{"formula": "AlCo", "sg": "P6̄m2", "xc": "PBE", "cell volume (2 atoms) [Å³]": 24.61}
{"formula": "Ba2Pt6SnP", "sg": "C2/m", "xc": "r²SCAN", "cell volume V [Å³]": 444.4, "number of formula units Z": 2, "volume per atom [Å³]": 22.22}
{"formula": "Pt₂Co₂Zr₇", "sg": "Imm2", "xc": "r²SCAN", "unit-cell volume [Å³]": 432.5, "number of formula units Z": 2, "volume per atom [Å³]": 19.66}
{"formula": "ZrS", "sg": "P4/nmm", "xc": "PBE", "cell volume (Z = 2) [Å³]": 71.47, "volume per atom [Å³]": 17.87}
{"formula": "anatase TiO₂", "xc": "Buckingham (force field)", "volume of the conventional unit cell (Z = 4) [Å³]": 136.0}
{"formula": "C40 WSi₂", "xc": "r²SCAN", "volume of the unit cell [Å³]": 120.2, "number of formula units Z": 3}
{"formula": "Lu₃GeV₇WO₂₄", "sg": "P1", "xc": "HSE06", "unit-cell volume (Z = 1) [Å³]": 414.7}
{"formula": "InBPAs", "sg": "Pmm2", "xc": "LDA", "unit-cell volume (Z = 1) [Å³]": 73.39}
{"formula": "Ni2SnP", "sg": "Pnma", "xc": "r²SCAN", "unit cell volume (16 atoms) [Å³]": 232.0}
{"formula": "Pd6AlSb", "sg": "Amm2", "xc": "PET-OMAD-S (machine-learned potential)", "conventional cell volume (Z = 6) [Å³]": 720.6}
{"formula": "WSrBa₂O₆", "sg": "C2/m", "xc": "r²SCAN", "conventional cell volume [Å³]": 316.8, "number of atoms in the cell": 20}
{"formula": "GeSi₂", "sg": "I4/mmm", "xc": "LDA", "volume of the conventional unit cell (Z = 2) [Å³]": 95.13}
{"formula": "PtK₂Sb₂", "sg": "Cmcm", "xc": "r2SCAN+D3(BJ)-ATM", "volume of the unit cell (Z = 4) [Å³]": 641.4, "volume per atom [Å³]": 32.07}
{"formula": "CeNaRb₂F₆", "sg": "Fm3̄m", "xc": "HSEsol", "cell volume (Z = 4) [Å³]": 732.4}
{"formula": "SrBaTi2O6", "sg": "Amm2", "xc": "PBE", "volume of the conventional unit cell (20 atoms) [Å³]": 256.4}
{"formula": "TaSiAs", "sg": "P4/nmm", "xc": "r²SCAN", "volume of the conventional unit cell [Å³]": 96.48, "number of atoms in the cell": 6}
{"formula": "Na₃SbO₄", "sg": "P4₁22", "xc": "SevenNet-0 (machine-learned potential)", "cell volume [Å³]": 408.0, "number of atoms in the cell": 32, "volume per atom [Å³]": 12.75}
{"formula": "SnMgSi₂O₇", "sg": "C2", "xc": "PBE", "unit cell volume [Å³]": 255.6, "number of formula units Z": 2}
{"formula": "MnB₂", "sg": "Cmmm", "xc": "PBEsol", "remark": "not the ground state", "conventional cell volume [Å³]": 43.97, "number of atoms in the cell": 6}
{"formula": "Cs₂GeCl₆", "sg": "Fm3̄m", "xc": "r²SCAN", "volume of the conventional unit cell (36 atoms) [Å³]": 1100, "volume per atom [Å³]": 30.55}
{"formula": "MnHf", "sg": "P6̄m2", "xc": "PBEsol", "remark": "not the ground state", "volume of the unit cell (2 atoms) [Å³]": 34.83, "volume per atom [Å³]": 17.41}
{"formula": "Na8Se3O", "sg": "Pm-3m", "xc": "LDA", "unit-cell volume (Z = 1) [Å³]": 257.5}
{"formula": "Bi₂Ca₂Sr", "sg": "Pnma", "xc": "r2SCANh", "conventional cell volume [Å³]": 724.4, "number of atoms in the cell": 20}
{"formula": "Zn2TeS", "sg": "P-4m2", "xc": "PET-OMat-S+D3(BJ) (machine-learned potential)", "unit cell volume [Å³]": 94.50, "number of formula units Z": 1}
{"formula": "YZrP", "sg": "Fmmm", "xc": "HSE06", "unit cell volume [Å³]": 495.6, "number of atoms in the cell": 24, "volume per atom [Å³]": 20.65}
{"formula": "WN", "sg": "P6₃mc", "xc": "rev-vdW-DF2", "cell volume V (4 atoms) [Å³]": 46.73}
{"formula": "Al₃Fe₁₄Dy₂", "sg": "R3̄m", "xc": "r²SCAN", "cell volume V (hexagonal axes) [Å³]": 803.1, "number of atoms in the cell": 57, "volume per atom [Å³]": 14.09}
{"formula": "ZrIr3Ge2Si2", "sg": "Pm", "xc": "PBEsol", "conventional cell volume (8 atoms) [Å³]": 130.6}
{"formula": "InEuAs", "sg": "P4/nmm", "xc": "r2SCAN+rVV10", "unit cell volume [Å³]": 164.2, "number of formula units Z": 2}
{"formula": "MnPtCo₂", "sg": "Pmmm", "xc": "PBEsol", "remark": "not the ground state", "cell volume (Z = 1) [Å³]": 46.19}
{"formula": "SnSi5", "sg": "P-3m1", "xc": "PBEsol", "volume of the unit cell [Å³]": 265.4, "number of atoms in the cell": 12}
{"formula": "Pd₂GeSi", "sg": "P2₁", "xc": "PBEsol", "unit cell volume [Å³]": 119.3, "number of formula units Z": 2, "volume per atom [Å³]": 14.92}